Compound; Symmetry; Functional; Calculated band gap [eV]
SrGdCuTe2Se; Cmcm; DFT-HSE06; 1.24